Simulation summary

1. Mg5Pt6Al (space group Immm): r2SCAN cell volume V (Z = 2) 365.1 Å³, volume per atom 15.21 Å³
2. InScN2 (space group P-4m2): MS2 cell volume V (4 atoms) 59.97 Å³, volume per atom 14.99 Å³
3. TmNi3Zn9 (space group C2/m): r2SCAN cell volume V 361.1 Å³, number of atoms in the cell 26
4. LiIrIn2 (space group Fm-3m): PBEsol cell volume V (16 atoms) 267.9 Å³
5. CsYHgF6 (space group P312): LDA cell volume V 183.3 Å³, number of formula units Z 1
6. Sc5Cu2Ga5 (space group C2/m): r2SCAN cell volume V 427.0 Å³, number of atoms in the cell 24, volume per atom 17.79 Å³
7. CoNi3Si4 (space group R3): LDA cell volume V (hexagonal axes, 24 atoms) 254.9 Å³
8. NbW4Mo (space group C2/m): HSE06 cell volume V (12 atoms) 192.2 Å³, volume per atom 16.01 Å³